Within r²SCAN, Mg12Pd5Ga2 in C2/m, No. 12 is found to have an energy above hull of 61 meV/atom, a cohesive energy of 2.88 eV/atom, a states at Fermi level of 0.32 per eV per atom, an unenhanced Sommerfeld coefficient of 14.2 mJ/(mol K²) and a density of 4.51 g/cm³. Ti4Ir2Cu3 in P-3m1 was studied in r²SCAN, where its energy above hull equals 67 meV/atom, its cohesive energy equals 5.42 eV/atom, its states at Fermi level equals 0.40 per eV per atom, its unenhanced Sommerfeld coefficient equals 8.55 mJ/(mol K²), its density equals 9.80 g/cm³ and its formation energy with spin-orbit coupling equals -0.456 eV/atom. Within r²SCAN, LaRhSiN in P4/nmm is found to have an energy above hull of 0.0 meV/atom, a cohesive energy of 6.12 eV/atom, a states at Fermi level of 0.33 per eV per atom, an unenhanced Sommerfeld coefficient of 3.12 mJ/(mol K²) and a density of 7.17 g/cm³. Within r²SCAN, WFeRhIr in I-4m2, No. 119 is found to have an energy above hull of 47 meV/atom, a cohesive energy of 6.52 eV/atom, a states at Fermi level of 0.52 per eV per atom, an unenhanced Sommerfeld coefficient of 4.92 mJ/(mol K²), a density of 15.95 g/cm³ and a formation energy with spin-orbit coupling of -0.219 eV/atom. Within r²SCAN, HfFeSi2 in Immm, No. 71 is found to have an energy above hull of 2 meV/atom, a cohesive energy of 5.67 eV/atom, a states at Fermi level of 0.41 per eV per atom, an unenhanced Sommerfeld coefficient of 3.88 mJ/(mol K²), a density of 8.64 g/cm³ and a formation energy with spin-orbit coupling of -0.578 eV/atom. ScPd6Tl in P4/mmm, No. 123 was studied in r²SCAN, where its energy above hull equals 5 meV/atom, its cohesive energy equals 4.39 eV/atom, its states at Fermi level equals 0.55 per eV per atom, its unenhanced Sommerfeld coefficient equals 10.32 mJ/(mol K²), its density equals 11.41 g/cm³ and its formation energy with spin-orbit coupling equals -0.553 eV/atom. Within r²SCAN, La2Pd4SnSb3 in P-4m2, No. 115 is found to have an energy above hull of 6 meV/atom, a cohesive energy of 4.47 eV/atom, a states at Fermi level of 0.45 per eV per atom, an unenhanced Sommerfeld coefficient of 10.6 mJ/(mol K²), a density of 8.64 g/cm³ and a formation energy with spin-orbit coupling of -0.948 eV/atom. Within r²SCAN, NaBa6 in P-1, No. 2 is found to have an energy above hull of 20 meV/atom, a cohesive energy of 1.90 eV/atom, a states at Fermi level of 0.82 per eV per atom, an unenhanced Sommerfeld coefficient of 13.58 mJ/(mol K²) and a density of 3.16 g/cm³. Within r²SCAN, Mg3Au4 in R-3, No. 148 is found to have an energy above hull of 9 meV/atom, a cohesive energy of 3.23 eV/atom, a states at Fermi level of 0.27 per eV per atom, an unenhanced Sommerfeld coefficient of 4.41 mJ/(mol K²), a density of 11.64 g/cm³ and a formation energy with spin-orbit coupling of -0.551 eV/atom. Within r²SCAN, Li4ZnAl3 in P-4m2, No. 115 is found to have an energy above hull of 0.0 meV/atom, a cohesive energy of 2.55 eV/atom, a states at Fermi level of 0.17 per eV per atom, an unenhanced Sommerfeld coefficient of 3.20 mJ/(mol K²) and a density of 2.37 g/cm³. YGaAl4 in Immm, No. 71 was studied in r²SCAN, where its energy above hull equals 137 meV/atom, its cohesive energy equals 3.77 eV/atom, its states at Fermi level equals 0.37 per eV per atom, its unenhanced Sommerfeld coefficient equals 5.28 mJ/(mol K²) and its density equals 3.90 g/cm³. Within r²SCAN, La2Pd4InGa3 in P-4m2 is found to have an energy above hull of 12 meV/atom, a cohesive energy of 4.36 eV/atom, a states at Fermi level of 0.64 per eV per atom, an unenhanced Sommerfeld coefficient of 15.2 mJ/(mol K²) and a density of 8.37 g/cm³. Within r²SCAN, PdZr6N4 in Cmcm is found to have an energy above hull of 21 meV/atom, a cohesive energy of 6.78 eV/atom, a states at Fermi level of 0.37 per eV per atom, an unenhanced Sommerfeld coefficient of 9.7 mJ/(mol K²) and a density of 7.46 g/cm³. Within r²SCAN, Sc3AuC in Pm-3m, No. 221 is found to have an energy above hull of 39 meV/atom, a cohesive energy of 5.35 eV/atom, a states at Fermi level of 0.55 per eV per atom, an unenhanced Sommerfeld coefficient of 6.50 mJ/(mol K²), a density of 6.39 g/cm³ and a formation energy with spin-orbit coupling of -0.743 eV/atom. Ni2RhAu in P4/mmm, No. 123 was studied in r²SCAN, where its energy above hull equals 74 meV/atom, its cohesive energy equals 4.47 eV/atom, its states at Fermi level equals 0.78 per eV per atom, its unenhanced Sommerfeld coefficient equals 7.40 mJ/(mol K²), its density equals 13.07 g/cm³ and its formation energy with spin-orbit coupling equals 0.061 eV/atom. Within r²SCAN, CeAg2Si2 in I4/mmm, No. 139 is found to have an energy above hull of 0.0 meV/atom, a cohesive energy of 4.26 eV/atom, a states at Fermi level of 0.28 per eV per atom, an unenhanced Sommerfeld coefficient of 3.35 mJ/(mol K²) and a density of 7.10 g/cm³. Within r2SCAN+rVV10, BaPdBiSb in Cmcm, No. 63 is found to have an energy above hull of 17 meV/atom, a cohesive energy of 3.84 eV/atom, a states at Fermi level of 0.31 per eV per atom, an unenhanced Sommerfeld coefficient of 2.92 mJ/(mol K²), a density of 8.17 g/cm³ and a formation energy with spin-orbit coupling of -0.822 eV/atom. PdCu2Zn4 in I4/mmm, No. 139 was studied in r²SCAN, where its energy above hull equals 93 meV/atom, its cohesive energy equals 2.71 eV/atom, its states at Fermi level equals 0.30 per eV per atom, its unenhanced Sommerfeld coefficient equals 4.90 mJ/(mol K²) and its density equals 8.19 g/cm³. Sc3Ni2Cu in P4/mmm, No. 123 was studied in r²SCAN, where its energy above hull equals 0.0 meV/atom, its cohesive energy equals 4.62 eV/atom, its states at Fermi level equals 0.68 per eV per atom, its unenhanced Sommerfeld coefficient equals 9.60 mJ/(mol K²) and its density equals 5.45 g/cm³. TiCrRuGa in F-43m was studied in r²SCAN, where its energy above hull equals 0.0 meV/atom, its cohesive energy equals 4.85 eV/atom, its states at Fermi level equals 0.04 per eV per atom, its unenhanced Sommerfeld coefficient equals 0.36 mJ/(mol K²) and its density equals 7.96 g/cm³. ScPdSn in P-62m, No. 189 was studied in r²SCAN, where its energy above hull equals 0.0 meV/atom, its cohesive energy equals 4.67 eV/atom, its states at Fermi level equals 0.28 per eV per atom, its unenhanced Sommerfeld coefficient equals 2.01 mJ/(mol K²), its density equals 7.69 g/cm³ and its formation energy with spin-orbit coupling equals -0.874 eV/atom. Within r²SCAN, EuIr2Ge2 in I4/mmm, No. 139 is found to have an energy above hull of 0.0 meV/atom, a cohesive energy of 5.62 eV/atom, a states at Fermi level of 0.47 per eV per atom, an unenhanced Sommerfeld coefficient of 5.50 mJ/(mol K²), a density of 12.34 g/cm³ and a formation energy with spin-orbit coupling of -0.763 eV/atom. Within r²SCAN, AuTi3S6 in R-3, No. 148 is found to have an energy above hull of 83 meV/atom, a cohesive energy of 4.79 eV/atom, a states at Fermi level of 0.35 per eV per atom, an unenhanced Sommerfeld coefficient of 8.2 mJ/(mol K²), a density of 4.63 g/cm³ and a formation energy with spin-orbit coupling of -1.262 eV/atom. Within r²SCAN, V6IrAl in Amm2, No. 38 is found to have an energy above hull of 81 meV/atom, a cohesive energy of 5.18 eV/atom, a states at Fermi level of 0.41 per eV per atom, an unenhanced Sommerfeld coefficient of 7.68 mJ/(mol K²), a density of 8.12 g/cm³ and a formation energy with spin-orbit coupling of -0.343 eV/atom.